First-principles data

Calculations on Sr3Nb2CS4 (space group P312) with r²SCAN yield a unit cell volume (Z = 8) of 1734 Å³.